Simulation summary

| Crystal | Symmetry | Functional | Unit cell volume [Å³] | Number of atoms in the cell |
|---|---|---|---|---|
| orthorhombic ordered Ta0.75Nb0.25Au2 | #71 | PBEsol | 403.2 | 24 |
| γ-TiFeH2 | #65 | CHGNet 0.3.0 (machine-learned potential) | 118.4 | 16 |